DFT results

| compound | symmetry | system | theory | result |
|---|---|---|---|---|
| tetragonal WMnRh2 | P4/mmm | - | r2SCAN meta-GGA | formation energy from the elements -0.18 eV atom⁻¹ |
| Ba2YInSe5 | Cmc21 | - | r²SCAN + SOC | ratio of electrical conductivity to relaxation time at 900 K without doping 0.00044 ×10¹⁸ per Ω m s |
| monoclinic Na2S4O6·2H2O | C2 | - | r2SCAN meta-GGA | elastic constant C44 9.0 GPa; elastic constant C55 13.6 GPa; elastic constant C66 7.6 GPa; elastic constant C15 -11.9 GPa; elastic constant C25 -1.2 GPa; elastic constant C35 -7.4 GPa |
| Tl4PbU3O12 | Im-3m | - | r2SCAN meta-GGA | E_hull 3 meV atom⁻¹; atomisation energy per atom 5.47 eV atom⁻¹; crystal density 9.47 g/cm³; formation energy with SOC -2.366 eV atom⁻¹ |
| junction between In0.1875Al0.75Ga0.0625As and Al0.25Ga0.75As0.8125Sb0.1875, strained to GaAs (001) | - | - | HSE06 + SOC | conduction-band edge of Al0.25Ga0.75As0.8125Sb0.1875 above that of In0.1875Al0.75Ga0.0625As 0.0488 eV; valence-band edge of In0.1875Al0.75Ga0.0625As above that of Al0.25Ga0.75As0.8125Sb0.1875 -0.521 eV; theoretical band gap of In0.1875Al0.75Ga0.0625As 1.84 eV; theoretical band gap of Al0.25Ga0.75As0.8125Sb0.1875 1.37 eV |
| La3Al5O12 garnet | - | - | r2SCAN meta-GGA | formation energy from the elements -3.47 eV atom⁻¹ |
| trigonal KCaBiCl6 | P-31c | - | r²SCAN+rVV10 shifted to the HSE06 gap | direct absorption onset at α = 1 μm⁻¹ 5.30 eV; theoretical onset energy in excess of the band gap Eg 0.09 eV; direct absorption onset at α = 10 μm⁻¹ 5.33 eV; α_dir(589 nm) 0.00 per μm; photovoltaic efficiency limit of a 0.5 μm film from direct optical transitions 0.0 % |
| triclinic Ca16HgTi15O48 | P-1 | - | r²SCANh | crystal density 4.31 g/cm³; ΔE vs. competing phases 37 meV atom⁻¹ |
| LiBH4 | P42/n | (110) surface | r2SCAN meta-GGA | VBM depth below vacuum 7.94 eV |
| monoclinic CrRuFe2P4 | Pm | - | MACE-MPA-0 (machine-learned potential) | bulk modulus B 185 GPa |
| rhombohedral Cd5Se2Te3 | R3m | - | PET-MAD-S 1.6 (machine-learned potential) | V/N 32.6 Å³/atom |
| Na2CdMnBr6 | R3 | - | r²SCAN+U+rVV10 | V/N 27.4 Å³/atom |
| V7SbO20 | P1 | - | r²SCAN, of the electrons alone, at long wavelengths | birefringence 0.277; real part of the refractive index 2.359 |
| monoclinic Ba2Cu(BO3)2 | C2/m | 600 K | r2SCAN meta-GGA | κL along a in a single 100 nm grain 0.92 W/(m·K); intragrain lattice thermal conductivity along b for a grain size of 100 nm 2.3 W/(m·K); lattice thermal conductivity along the c axis within a single 100 nm grain 1.2 W/(m·K) |
| monoclinic LaSc3Te6 | P21/m | - | r²SCAN+rVV10 | V/N 30.0 Å³/atom |
| Y3AuN | Cmcm | - | r2SCAN meta-GGA | logarithmic volume derivative of the magnetic moment 1.19; K 92.9 GPa |